DFT results

When NaMoO3 (sodium molybdenum oxide) (#148) is calculated with r2SCAN, the formation energy is -2.08 eV/atom.
We ran PBE on Al3PAsSb (#8) and found that its formation energy is -0.39 eV/atom.
When double perovskite Gd2ZnTiO6 is calculated with r2SCAN, the formation energy is -3.24 eV/atom.
In experiments on SnI2 (C2/m), the formation enthalpy is -143.5 kJ/mol (298 K). When SnI2 (tin iodide) (#59) is calculated with optB86b-vdW, the formation energy is -0.48 eV/atom.
We ran vdW-DF on intermetallic Li2MgAg (#123) (1 + 1 superlattice) (remark: doubtful: it relaxed to a cell whose proportions differ from the given one's by over 8%) and found that its formation energy is -0.18 eV/atom.
We ran r2SCAN+D4 on Li3(OH)2I (#63) and found that its formation energy is -1.58 eV/atom.
We ran r2SCAN+rVV10 on Zr2N2S (#164) and found that its formation energy is -2.03 eV/atom.
When LuBr3 (lutetium bromide) (#194) is calculated with r2SCAN+rVV10, the formation energy is -1.94 eV/atom.
When AgCuF6 (silver copper fluoride) (#148) is calculated with r2SCAN+rVV10, the formation energy is -1.44 eV/atom.
When LiBGeO4 (I-4) is calculated with PBEsol, the formation energy is -2.20 eV/atom.
When CaLaAl2 (P21/m) is calculated with r2SCAN, the formation energy is -0.37 eV/atom.
When CsAuF4 (cesium gold fluoride) (#119) is calculated with r2SCAN, the formation energy is -1.91 eV/atom.